Simulation summary

1. copper vanadium sulfide (CuV2S4) (Cm): DFT (r2SCAN) total magnetic moment per atom 0.4 μB per atom
2. actinium aluminum oxide (AcAlO3) (Pm-3m): a photodiode's simulation (drift-diffusion, with HSE06's gap and AMSET on r2SCAN's bands) (remark: for evenly absorbed light, since the calculation absorbs none) photodiode 3 dB bandwidth 5.56 GHz, saturation photocurrent density 3420.4 A/cm²
3. Ti3CuAl2 intermetallic (P2/m): DFT (r2SCAN) length of lattice vector a 4.794 angstrom, b-axis lattice constant 2.855 angstrom, unit-cell parameter c 6.737 angstrom, ρ 4.704 g/cc, ⟨d_NN⟩ 2.686 angstrom, lattice parameter β (conventional cell) 91.29 deg
4. cesium lithium copper bromide (CsLi2Cu2Br6) (C2/m): r2SCAN+U+rVV10 N(E_F) 0.11 per eV per atom
5. NpK2I2Cl4 (C2/m): r2SCAN+rVV10 NN Np–Cl separation 2.60 angstrom, NN Np–I separation 3.00 angstrom, NN K–Cl separation 3.22 angstrom
6. CaY3Ir intermetallic (P2_1/m): DFT (r2SCAN) NN Y–Ir separation 2.86 angstrom, NN Ca–Y separation 3.64 angstrom
7. Sb2SeS2 (Pnma): r2SCAN + SOC (remark: The undoped crystal's own electrons and holes change the coefficient by 10 μV/K or more up to 10¹⁸ per cm³ at 600 K and up to 10¹⁹ at 900 K, and the second set's often at heavier doping and lower temperature too. Those values, of which some even have their sign reversed, hang on the gap, and on giving electrons and holes the same relaxation time. r2SCAN usually makes a gap too narrow. HSE06 gives these bands a gap of 0.73 eV) intrinsic σ/τ at 300 K 0.00011 ×10¹⁸ per Ω m s, intrinsic σ/τ at 600 K 0.059 ×10¹⁸ per Ω m s, intrinsic σ/τ at 900 K 0.65 ×10¹⁸ per Ω m s
8. Na4P2S6 (C2/m), at 300 K: DFT (r2SCAN) lattice thermal conductivity κ_L 1.3 W/m-K, isotopically pure lattice thermal conductivity 1.3 W/m-K, κ_lat (grain size 100 nm) 1.1 W/m-K, lattice component of thermal diffusivity 0.83 mm²/s, isochoric volumetric heat capacity 1.60 MJ/(m³ K), C_v-weighted anharmonic phonon linewidth as % of frequency 3.8